Computed values

compound & symmetry & method & remark & result \\
\hline
Sc-Zr-Zn compound Sc$_5$ZrZn$_3$ & P6$_3$/mcm, No. 193 & r2SCAN & - & volume 20.3 Å³/atom \\
ZrNiSn half-Heusler & - & PBEsol & doubtful & mean electronic relative permittivity 21.65; long-wavelength refractive index (mean over directions) 4.653 \\
Zr$_4$C$_2$SbS & P$\bar{6}$m2, No. 187 & r2SCAN & - & shear modulus 79.9 GPa; Young's modulus 205 GPa; Poisson ratio 0.28; density 6.72 g/cm³; hydrostatic bulk modulus 155 GPa; universal anisotropy index 0.60 \\
lanthanum ytterbium sulfide LaYb$_3$S$_6$ & P2$_1$/m, No. 11 & r²SCAN+rVV10 & - & states at the Fermi level 0.47 per eV per atom \\